First-principles data

| crystal | space group | method | remark | total magnetic moment [μB per formula unit] |
|---|---|---|---|---|
| Ba<sub>7</sub>Ti<sub>2</sub>Nb<sub>4</sub>O<sub>21</sub> | R-3m, #166 | r2SCAN | - | 0.00 |
| PaUAs4 | P21/m | r2SCAN | the magnetic order is undecided | 0.00 |